Computed values

formula & symmetry & theory & remark & result \\
\hline
zinc blende InSb & - & PBEsol & - & unit cell volume (Z = 4) 277.4 Å³ \\
rhombohedral SrMgSSe & #160 & LC-ωPBE & - & unit cell volume (hexagonal axes) 279.1 Å³; number of formula units Z 3; volume per atom 23.26 Å³ \\
tetragonal NpF4 & #141 & SevenNet-0 (machine-learned potential) & doubtful: it relaxed to a cell whose proportions differ from the given one's by over 8% & cell volume 305.6 Å³; number of formula units Z 4 \\
α-B6O & - & r²SCAN & - & cell volume (hexagonal axes) 306.9 Å³; number of atoms in the cell 42; volume per atom 7.308 Å³ \\
rhombohedral Ag5AsBr2 & #166 & MACE-MPA-0 (machine-learned potential) & - & volume of the unit cell (hexagonal axes) 574.3 Å³; number of formula units Z 3 \\
hexagonal LiSr2CuSb2 & #187 & PBEsol & - & volume of the unit cell 156.3 Å³; number of atoms in the cell 6 \\
cubic NbMnFeAl & #216 & r²SCAN & - & unit cell volume 232.0 Å³; number of formula units Z 4; volume per atom 14.50 Å³ \\
LiAgMn2Zr2S8 & Imm2 & r²SCAN & not the ground state & cell volume V 575.0 Å³; number of formula units Z 2 \\
La5Au4Zn & P4/mmm & r²SCAN & - & cell volume (10 atoms) 267.5 Å³ \\
hexagonal W2N & #194 & r²SCAN & - & volume of the unit cell (Z = 2) 72.69 Å³ \\
Rb2Zr(IO3)6 & R-3 & r²SCAN & - & unit cell volume (hexagonal axes) 1358 Å³; number of atoms in the cell 81 \\
hexagonal Pd2InAl & #194 & mBEEF & - & cell volume V 132.7 Å³; number of atoms in the cell 8 \\
orthorhombic ZrW3Si4 & #25 & PBEsol & doubtful & unit cell volume (8 atoms) 122.6 Å³ \\
tetragonal In2SbTe & #123 & OFR2 & - & conventional cell volume (Z = 1) 112.9 Å³ \\
monoclinic In3Sn4 & #12 & r²SCAN & - & cell volume 409.0 Å³; number of atoms in the cell 14 \\
trigonal Li2Pt3Cd7 & #164 & r²SCAN & - & unit cell volume (Z = 1) 211.1 Å³ \\
Heusler CrFe2Al & - & WC & - & unit cell volume 177.6 Å³; number of formula units Z 4 \\
tetragonal Sc5Pt2Bi & #140 & r²SCAN & - & unit-cell volume 692.8 Å³; number of formula units Z 4; volume per atom 21.65 Å³ \\
orthorhombic SiSSe & #24 & rSCAN & - & cell volume V (Z = 4) 291.4 Å³ \\
MgAl2O4 & R3m & rigid-ion Morse (force field) & - & unit-cell volume (hexagonal axes) 389.7 Å³; number of atoms in the cell 42 \\
B20 PdGa & - & SCAN & - & cell volume 116.3 Å³; number of atoms in the cell 8 \\
Y5In6 & Immm & r²SCAN & - & conventional cell volume (Z = 2) 605.2 Å³ \\
scheelite-type SrMoO4 & I41/a & r²SCAN & - & volume of the conventional unit cell (24 atoms) 350.9 Å³; volume per atom 14.62 Å³ \\
TaGe2 & P6222 & r²SCAN+SOC & - & volume of the unit cell 144.2 Å³; number of atoms in the cell 9 \\
rhombohedral K2PbGeO4 & #160 & r²SCAN & - & unit cell volume (hexagonal axes, Z = 3) 438.0 Å³ \\
WZ GaAs & - & PBE & - & unit-cell volume 94.77 Å³; number of formula units Z 2; volume per atom 23.69 Å³ \\
tetragonal Pd2ZnTl & #140 & r²SCAN & - & cell volume V (Z = 4) 264.5 Å³ \\
hexagonal Sc3AlC2 & #194 & r²SCAN & - & unit cell volume 196.6 Å³; number of formula units Z 2 \\
orthorhombic Dy3Au4Zn2 & #38 & r²SCAN+rVV10 & - & volume of the unit cell (Z = 2) 364.7 Å³ \\
orthorhombic PbSnF4 & #38 & HSE06 & doubtful: it relaxed to a cell whose proportions differ from the given one's by over 8% & cell volume 225.1 Å³; number of atoms in the cell 12 \\
LaNb6S8 & P-3 & r²SCAN+rVV10 & - & cell volume V (15 atoms) 267.1 Å³; volume per atom 17.81 Å³ \\
rhombohedral HfS2 & #166 & rVV10 & - & cell volume (hexagonal axes, 9 atoms) 208.3 Å³ \\